Simulation summary

Calculations on Fr2OHBr (P21/m) with r2SCAN+rVV10 yield a number of electrons in occupied 2p states per O atom of 5.2, a band center ε_2p − E_VBM of occupied O states of -1.12 eV, a number of electrons in occupied 1s states per H atom of 0.3, a band center ε_1s − E_VBM of occupied H states of -3.86 eV, a number of electrons in occupied 4p states per Br atom of 5.8 and a band center ε_4p − E_VBM of occupied Br states of -1.27 eV.

Calculations on RuMn5V4 (P4/mmm) with r2SCAN + SOC yield a magnetic anisotropy constant K of 1.48 MJ/m³, a magnetocrystalline energy of 0.14 meV per magnetic atom, a magnetic anisotropy field H_K of 10 T, a hardness parameter κ of 3.81, a theoretical limit of the magnetic energy product (BH)_max of 25 kJ/m³ and a spin magnetization of 0.36 T.

Calculations on ZnCuLaGe2 (I-4m2) with DFT-r2SCAN yield an ε′(633 nm) of 4.2 and an ε″(633 nm) of 21.

Calculations on Ga2Pt4NiSc (P4/mmm) with DFT-r2SCAN yield a number of electrons in occupied 4s states per Ga atom of 1.2, a centre of gravity of the occupied Ga 4s states with respect to the Fermi energy of -7.93 eV, a number of electrons in occupied 4p states per Ga atom of 2.4 and a centre of gravity of the occupied Ga 4p states with respect to the Fermi energy of -4.69 eV.

Calculations on MgK2I2Br2 (C2/m) with r2SCAN+rVV10 shifted to the HSE06 gap yield a n(589 nm) nearly ⊥ bc of 1.82, a n (λ = 589 nm, E at 7° to c) of 1.86 and a refractive index n along [010] at λ = 589 nm of 1.87.

Calculations on SrHOBr (11-20) (P63mc) (8.3 Å film) with MS-PBEl (remark: doubtful: it includes the strain energy of another functional's geometry) yield an E_surf of 0.31 J m-2.

With DFT-r2SCAN, we obtain for TlSH (Cmcm) a principal EFG component V_zz at the S site of 15.7 ×10²¹ V/m², an asymmetry parameter of the electric field gradient at S of 0.11, a magnitude of e²qQ/h at the S site of 26.4 MHz and a highest S NQR frequency of 13.2 MHz.

Calculations on Au5Mg4Sr (P4/mmm) with DFT-r2SCAN yield a number of electrons in occupied 5d states per Au atom of 9.8 and a centre of gravity of the occupied Au 5d states with respect to the Fermi energy of -4.94 eV.

With DFT-r2SCAN, we obtain for a Cd atom occupying an Ag lattice site (CdAg) (site 1 of 3) in Cu4Ag5 (R3) (1 in 20) a mean density of states in a window of roughly ±0.4 eV centred on E_F of 0.269 states/eV per atom.

With DFT-r2SCAN, we obtain for Ga4Au3La (P4/mmm) an imaginary dielectric function ε_2 (interband only) at 3 eV of 13 and an imaginary dielectric function ε_2 (interband only) at 5 eV of 5.7.

Calculations on conduction electrons in Ca2Se3O8 (P-1) with r2SCAN + SOC yield a thermopower S with 1e+18 carriers/cm³ at 300 K of -656 μV/K, a thermopower S with 1e+19 carriers/cm³ at 300 K of -458 μV/K, a thermopower S with 1e+20 carriers/cm³ at 300 K of -261 μV/K and a thermopower S with 1e+21 carriers/cm³ at 300 K of -81 μV/K.

With optB88-vdW, we obtain for YLuAg2Te4 (P-3m1) (1 + 1 superlattice) a directional harmonic mean hole mass ⟨1/m_h*⟩⁻¹ of 0.221 m₀.